Computed values

1. monoclinic Ni₃Ge₄ (C2/m): r2SCAN meta-GGA intrinsic resistivity at 300 K 23.0 μΩ-cm
2. Zn₃₁.₈In₅.₆W₅.₆O₅₇ glass: r2SCAN+rVV10 (remark: a learned potential made the glass) ρ 6.106 g/cm^3, Young's modulus E 87.715 GPa, mean cation coordination number 4.560, average distance between bonded atoms 1.998 Å, ΔEf -1.739 eV per atom
3. Ru5Si3 (Pbam): r2SCAN meta-GGA ruthenium 4d density of states at the Fermi energy per eV per ruthenium atom 0.89, silicon 3p density of states at the Fermi energy per eV per silicon atom 0.14
4. scheelite lutetium orthoniobate (I4₁/a): r2SCAN meta-GGA hole Fröhlich coupling constant 4.12, polaronic binding energy of a hole 279 meV, m_pol (holes) 7.2 m₀, average longitudinal optical (LO) phonon energy 64 meV
5. rhombohedral Ga₃VO₇ (R3m): PBEsol+U (remark: doubtful) conduction-band effective mass 1.17 m₀
6. luzonite-type InGa₃As₄, negative charge carriers (e⁻): r2SCAN + spin-orbit coupling (remark: The undoped crystal's own electrons and holes change the coefficient by 10 μV/K or more up to 10¹⁸ per cm³ at 900 K, and the second set's often at heavier doping and lower temperature too. Those values hang on the gap, and on giving electrons and holes the same relaxation time. r2SCAN usually makes a gap too narrow. HSE06 gives these bands a gap of 0.89 eV) thermoelectric power at 300 K and a carrier density of 1e+18 cm⁻³ -122 μV/K, thermoelectric power at 300 K and a carrier density of 1e+19 cm⁻³ -40 μV/K
7. Ba3Sc4O9 (R-3m), Cl on O's site, site 18h at 0.16 0.84 0.78, in the growth that favours it most: r2SCAN with HSE06 band edges (remark: further charges may be stable) charge-state 0 formation energy (EF at the VB maximum) 2.97 eV
8. monoclinic Sn₂PtS₆ (C2/m): r2SCAN+D3(BJ) conduction-band effective mass 0.46 m₀
9. tetragonal BaCa₂LaIr (P4/mmm): MACE-MPA-0 (machine-learned potential) softest optical mode frequency at q = 0 (negative if unstable) 30.58 cm⁻¹
10. orthorhombic Sr₄ZnGa₃ (Imm2): r2SCAN meta-GGA imaginary dielectric function ε2 (interband only) at 0.5 eV 43, imaginary dielectric function ε2 (interband only) at 0.75 eV 27, imaginary dielectric function ε2 (interband only) at 1 eV 20, imaginary dielectric function ε2 (interband only) at 1.25 eV 16, imaginary dielectric function ε2 (interband only) at 1.5 eV 15, imaginary dielectric function ε2 (interband only) at 2 eV 14
11. Ta3GaC (Cmcm): r2SCAN meta-GGA bandgap calculated with spin–orbit coupling (SOC) 0.00 eV
12. cubic Ac₂Zr₂O₇ (Fd3̄m), at 300 kelvin: r2SCAN meta-GGA cubic anharmonic force as a percentage of the harmonic force at classical thermal displacements 14, four-phonon share of heat-carrying phonon scattering in per cent 13, tunnelling contribution as a percentage of thermal conductivity 19
13. monoclinic Sc₄Bi₂AsSe (P2/m): r2SCAN meta-GGA scandium 3d density of states at the Fermi energy per eV per scandium atom 0.58, bismuth 6s density of states at the Fermi energy per eV per bismuth atom 0.002, bismuth 6p density of states at the Fermi energy per eV per bismuth atom 0.11, arsenic 4s density of states at the Fermi energy per eV per arsenic atom 0.004, arsenic 4p density of states at the Fermi energy per eV per arsenic atom 0.054, selenium 4p density of states at the Fermi energy per eV per selenium atom 0.042
14. cubic Fr₂ScInF₆ (Fm3̄m): r2SCAN meta-GGA energy separation between the two highest valence bands 2.83 eV
15. monoclinic Hf₄Pd₂In₅ (P2/m): r2SCAN meta-GGA volume per atom 20.9 Å^3/atom
16. monoclinic Mg₃Te₂S (Cc), (001) biaxial strain, ε = -1.5%: rSCAN calculated electronic band gap 2.96 eV
17. monoclinic PtGe₆S₂Se₅ (C2/m), at 2 gigapascals: DFT (PBEsol) volume per atom 19.9 Å^3/atom
18. olivine MnFeSiO₄, at 300 kelvin: r2SCAN+U 50% quantile of the κL-weighted phonon frequency distribution for a 100 nm grain size 86 cm⁻¹, 90% quantile of the κL-weighted phonon frequency distribution for a 100 nm grain size 245 cm⁻¹
19. orthorhombic Y₅In₂O (Pnma): r2SCAN meta-GGA number of 2p electrons per oxygen atom in filled states 4.9, EF-referenced center of mass of the occupied O 2p partial DOS -6.00 eV
20. monoclinic C₁₅H₁₆O₂ (P2₁): r2SCAN+rVV10 electron m* (∥ b) 1.9 m₀, effective mass of electrons in the [101] direction 4.8 m₀
21. monoclinic Mg₆Ga₂Al (C2/m): r2SCAN meta-GGA colour parameter L* 94, color coordinate a* 0.00, CIELAB b* (+ yellow, − blue) -1, metric chroma C*ab 1
22. orthorhombic Pb₂CeS₄ (Pbam): r2SCAN+rVV10 hull distance 50 meV atom⁻¹, cohesive energy Ec 4.49 eV per atom, mass density 6.10 g/cm^3, spin-orbit-corrected formation energy per atom -1.151 eV per atom
23. Mg5AgGa6 (Immm): r2SCAN meta-GGA C_abs/V of a small sphere in water (400–700 nm) 8.2 μm²/μm³, C_abs/V of a small sphere in water (700–1350 nm) 2.3 μm²/μm³
24. rhombohedral AuIrS₂ (R3̄m): r2SCAN meta-GGA hull distance 0.0 meV atom⁻¹, cohesive energy Ec 4.55 eV per atom, mass density 9.79 g/cm^3, spin-orbit-corrected formation energy per atom -0.431 eV per atom
25. HoTc2 (P63/mmc): r2SCAN meta-GGA Drude plasma frequency 3.92 eV, rms Fermi velocity ⟨v_F²⟩^(1/2) 2.95 ×10⁵ m/s, ρλ 11.5 ×10⁻¹⁶ Ω m², smallest intraband plasma frequency 3.58 eV, largest principal plasma frequency 4.07 eV, ρλ product along the best axis 10.9 ×10⁻¹⁶ Ω m²
26. LiSr2AgO4 (P4/mmm): r2SCAN meta-GGA conduction-band effective mass 1.10 m₀
27. Zr11Co4Cu9 (Cmmm): r2SCAN meta-GGA formation energy from the elements -0.16 eV per atom
28. trigonal Tl₂Pb₂Ge₂O₇ (P3̄m1): r2SCAN meta-GGA volume per atom 18.2 Å^3/atom
29. monoclinic MgAg₅Ga₆ (C2/m): r2SCAN meta-GGA bare conduction-electron plasma energy Ep 8.00 eV, minimum unscreened plasma energy over polarizations 6.61 eV, position of the lowest plasmon resonance 11.39 eV, plasmonic quality factor −ε1/ε2 at 633 nm 1.7, solar energy absorption of an opaque layer 16 %, luminous transmittance T_lum for a 10 nm thin film 21 %
30. Hf₅Si₃/silicon (001), with interfacial Sb: r2SCAN with HSE06 band edges (remark: this method failed its lab check) Ec − EF at the interface 0.30 eV, EF − Ev at the interface 0.82 eV
31. GaPoBr (P21/c), Mg on Ga's site: r2SCAN+rVV10 with HSE06 band edges (remark: further charges may be stable) zero-phonon line for electron capture in charge state 0 1.31 eV, structural relaxation energy after a defect of charge 0 captures an electron 0.57 eV, mean phonon energy ħω for electron capture at q = 0 14 meV, Huang–Rhys factor (lower bound) for electron capture in the 0 charge state 42.0, classical barrier height Eb for radiationless electron capture at defect charge 0 0.24 eV, luminescence band maximum for radiative capture of an electron by the defect with charge 0 0.74 eV
32. chalcopyrite BeSnP₂, Be-site Li: r2SCAN with HSE06 band edges (0/−) CTL above the VBM 0.04 eV, (0/−) CTL below the CBM 1.60 eV